Pr(HPO3)(H2PO2)·2H2O (#19), (001) slab, outermost layer H, subsurface H and H
functional: r2SCAN+rVV10
work of cleavage: 22.5 meV/Å^2
average surface stress (fxx + fyy)/2 (positive in tension): -0.1 N/m

Ba3S5Si (#140)
functional: PBEsol
incompressibility: 45 GPa

La-Y-Cu-Al compound La2YCu2Al7 (#166)
functional: r2SCAN
Im ε_inter at ħω = 0.5 eV: 48
Im ε_inter at ħω = 0.75 eV: 37
Im ε_inter at ħω = 1 eV: 41
Im ε_inter at ħω = 1.25 eV: 38
Im ε_inter at ħω = 1.5 eV: 34
Im ε_inter at ħω = 2 eV: 33

Y2SiAs (Cmcm)
functional: r2SCAN
real part of the dielectric constant at a wavelength of 633 nm: 5.7
optical dielectric constant (imaginary part, 633 nm): 8.2

lanthanum titanium tin oxide (La4Ti2SnO12) (#148)
functional: r2SCAN
magnetic moment per atom: 0.00 μB per atom

zinc manganese oxide (ZnMn3O7) (#148), (0001) slab, outermost layer Zn, subsurface 7 O
functional: r2SCAN+U
sphere-integrated magnetic moment of the topmost manganese atoms: 2.65 Bohr magnetons

Ti-Mn-Co compound Ti2MnCo3 (#164)
functional: r2SCAN
Mn atomic magnetic moment μ(Mn): 3.45 Bohr magnetons

Mo-Ir compound MoIr5 (#65), 4 GPa
functional: PET-OMat-S (machine-learned potential)
remark: without LO-TO splitting
top zone-centre optical mode: 233 1/cm

Sr-Ag-Zn compound Sr3Ag2Zn9 (#71), neutral zinc vacancy, Wyck. 8l, x/a = 0, y/b = 0.29, z/c = 0.13, Zn-rich chemical potential limit
functional: r2SCAN
energy of formation with atoms fixed at their unrelaxed positions: 0.96 eV
change in total magnetic moment: 0.0 Bohr magnetons

Ruddlesden-Popper Sr3Fe2O6 (I4/mmm), neutral O vacancy, O-rich
functional: r2SCAN
ΔEf: 4.38 eV

CaGeO3 (#15), (001) slab, 5.4 Å thin film
functional: HSE06
surface ionization potential: 6.94 eV

CaCd3 (Pm-3m)
functional: PBEsol
cell volume per atom: 23.7 Å^3/atom